Calculated properties

Calculations on BaAl$_{2}$O$_{4}$(0001) grown on Si(111) with r²SCAN+rVV10 yield a shortest nearest-neighbour distance across the interface of 1.72 angstrom.